- CsBeMnS3 (Cmcm): r²SCAN unit cell volume 543.8 Å³, number of formula units Z 4
- ZnGa2N (Cmcm, No. 63): r²SCAN unit cell volume 215.2 Å³, number of atoms in the cell 16
- SnGd2LaO (P4/mmm, No. 123): HSE (remark: not the ground state) unit cell volume 119.7 Å³, number of formula units Z 1
- Mg2Pd3Sn (P-3m1): r²SCAN unit cell volume 98.34 Å³, number of formula units Z 1
- Ga3In2P2As3 (Imm2, No. 44): PET-OMat-S (machine-learned potential) unit cell volume 496.4 Å³, number of formula units Z 2, volume per atom 24.82 Å³
- GaAsO4 (gallium arsenate) (Cmcm, No. 63): r²SCAN+rVV10 unit cell volume (24 atoms) 263.5 Å³, volume per atom 10.98 Å³
- PdMn2Sc3 (P4/mmm, No. 123): GGA-PBEsol unit cell volume (Z = 1) 97.95 Å³, volume per atom 16.33 Å³
- MgIrAuZn (Pmmm): r²SCAN unit cell volume 59.96 Å³, number of formula units Z 1